| Formula | Symmetry | System | Method | Result |
|---|---|---|---|---|
| Ag5SrTe4 | Immm | - | r2SCAN+rVV10 | interband ε2 (3 eV) 5.0; interband ε2 (5 eV) 9.5 |
| Ag2SrO2 | I4_1/amd | - | r²SCAN | electron density of states mass 1.3 m_e; effective density of conduction states at 300 K 3.6e+19 per cm³; distance to the next conduction band 0.56 eV; hole mass 1.5 m_e; hole density of states mass 2.4 m_e; effective density of valence states at 300 K 9.4e+19 per cm³ |
| Mg2MnO4 | Cmmm | - | HSE06 | sizes of the largest moments within atomic spheres (Mn) 2.67 μB |
| AuPdLi2 | Fm-3m | - | r²SCAN | phonon-limited resistivity at 300 K along the best direction in r2SCAN 4.00 μΩ cm; ratio of the highest to the lowest resistivity by direction in r2SCAN 1.00; phonon-limited resistivity at 77 K by Ziman's formula in r2SCAN 0.76 μΩ cm; rise of the phonon-limited resistivity with temperature at 300 K in r2SCAN 0.367 % per K; Drude lifetime of the electrons at 300 K 21.5 fs; plasma energy in r2SCAN 7.55 eV |
| Au2Ni10SrB6 | P1 | far pair | r2SCAN+SOC | density of states within about 0.4 eV of the Fermi level 0.441 states/eV per atom |
| RuNi6V2 | C2/m | - | r2SCAN + SOC | orbital moments (spins along b, V) -0.005 μB |
| Sc5ZnSn3 | P63/mcm | - | r²SCAN | field gradient Vzz (Zn) -3.92 ×10²¹ V/m²; field gradient's asymmetry (Zn) 0.00; quadrupole coupling size (Zn) 11.6 MHz; highest NQR line (Zn) 3.47 MHz; field gradient Vzz (Sn) 9.53 ×10²¹ V/m²; field gradient's asymmetry (Sn) 0.47 |
| CuPd14Sb | Amm2 | - | r²SCAN | field gradient Vzz (Cu) 3.88 ×10²¹ V/m²; field gradient's asymmetry (Cu) 0.04; quadrupole coupling size (Cu) 20.7 MHz; highest NQR line (Cu) 10.3 MHz; field gradient Vzz (Sb) -4.40 ×10²¹ V/m²; field gradient's asymmetry (Sb) 0.83 |